Computed values

| formula | space group | system | functional | remark | result | measured |
|---|---|---|---|---|---|---|
| Ta2RuRhCo2Al2 | P-4m2 | - | PBEsol+DMFT | - | electronic heat capacity coefficient γ 36.216 mJ/(mol K²) | - |
| Cs2SnI6 double perovskite | - | - | r2SCAN+rVV10 | - | vibrational entropy (50 K) 148.5 J/(mol K); vibrational entropy (100 K) 276.3 J/(mol K); vibrational entropy (200 K) 423.9 J/(mol K); vibrational entropy (298 K) 511.2 J/(mol K); vibrational entropy (600 K) 667.8 J/(mol K); vibrational entropy (1000 K) 782.1 J/(mol K) | - |
| YMn2O6 | P-31m | - | r2SCAN+U | - | energy above hull 76 meV/atom; states at Fermi level 0.69 per eV per atom; unenhanced Sommerfeld coefficient 14.58 mJ/(mol K²); density 4.82 g/cm³ | - |
| Y3NiRh2In3 | P-62m | - | r2SCAN | - | energy above hull 0.0 meV/atom; cohesive energy 4.65 eV/atom; states at Fermi level 0.55 per eV per atom; unenhanced Sommerfeld coefficient 11.79 mJ/(mol K²); density 7.84 g/cm³ | - |
| CrCo2Pd6 | Fmmm | - | r2SCAN | - | energy above hull 16 meV/atom; cohesive energy 4.24 eV/atom; states at Fermi level 0.67 per eV per atom; unenhanced Sommerfeld coefficient 14.31 mJ/(mol K²); density 10.57 g/cm³ | - |
| MgIr6Ga5 | Cmmm | - | r2SCAN | - | energy above hull 0.0 meV/atom; cohesive energy 5.40 eV/atom; states at Fermi level 0.12 per eV per atom; unenhanced Sommerfeld coefficient 3.5 mJ/(mol K²); density 15.23 g/cm³; formation energy with spin-orbit coupling -0.482 eV/atom | - |
| olivine Fe2GeS4 | - | - | r2SCAN | - | vibrational entropy (50 K) 16.1 J/(mol K); vibrational entropy (100 K) 60.2 J/(mol K); vibrational entropy (200 K) 142.8 J/(mol K); vibrational entropy (298 K) 203.0 J/(mol K); vibrational entropy (600 K) 318.5 J/(mol K); vibrational entropy (1000 K) 406.0 J/(mol K) | - |
| LaZr5 | P-6m2 | - | r2SCAN | - | energy above hull 96 meV/atom; cohesive energy 5.30 eV/atom; states at Fermi level 0.93 per eV per atom; unenhanced Sommerfeld coefficient 13.14 mJ/(mol K²); density 6.56 g/cm³ | - |
| epsilon-FeSi | P213 | - | r2SCAN | - | heat capacity at constant pressure at 300 K 43.6 J/(mol K); specific heat at 300 K 0.519 J/(g K); electrons part of heat capacity 0.6 J/(mol K) | heat capacity = 11.6 cal/(mol K) (293 K) |
| HfNb2VC4 | P4/mmm | - | PBEsol+DMFT | - | electronic heat capacity coefficient γ 10.136 mJ/(mol K²) | - |
| non-crystalline In-Zn-Ga-O (cation ratio In:Zn:Ga = 60:27:13) | - | - | r2SCAN+rVV10 | a learned potential made the glass | vibrational entropy at 300 K 2.72 k_B per atom; zero-point energy 60.4 meV/atom | - |
| IrCo4 | C2/m | uniaxially strained by -2.4% along [100] | PBEsol+DMFT | - | electronic heat capacity coefficient γ 49.785 mJ/(mol K²) | - |
| PdSO3 | P21/m | - | r2SCAN+rVV10 | - | isochoric heat capacity (50 K) 17.0 J/(mol K); isochoric heat capacity (100 K) 38.5 J/(mol K); isochoric heat capacity (200 K) 68.0 J/(mol K); isochoric heat capacity (298 K) 85.0 J/(mol K); isochoric heat capacity (600 K) 109.5 J/(mol K); isochoric heat capacity (1000 K) 118.5 J/(mol K) | - |
| NpNi2Si2 | I4/mmm | - | r2SCAN | - | cohesive energy 5.32 eV/atom; states at Fermi level 0.83 per eV per atom; unenhanced Sommerfeld coefficient 9.75 mJ/(mol K²); density 9.05 g/cm³; formation energy with spin-orbit coupling -0.709 eV/atom | - |
| Aurivillius-phase CaBi2Ta2O9 | Cmc21 | - | r2SCAN | - | vibrational entropy (50 K) 31 J/(mol K); vibrational entropy (100 K) 94 J/(mol K); vibrational entropy (200 K) 218 J/(mol K); vibrational entropy (298 K) 321 J/(mol K); vibrational entropy (600 K) 535 J/(mol K); vibrational entropy (1000 K) 706 J/(mol K) | - |
| Nb2TiMo | Cmm2 | - | PBEsol+DMFT | - | electronic heat capacity coefficient γ 14.936 mJ/(mol K²) | - |